pyrite-type ruthenium diselenide, (100) facet, top layer Se, then Ru by r2SCAN -> outward relaxation of surface Se atoms relative to the slab center -0.03 angstrom
triclinic Na$_{2}$H$_{4}$Te$_{2}$O$_{7}$ (space group P$\bar{1}$), (101) facet, top layer TeO, then O by r2SCAN -> outward relaxation of surface O atoms relative to the slab center -0.25 angstrom, outward relaxation of surface Te atoms relative to the slab center -0.12 angstrom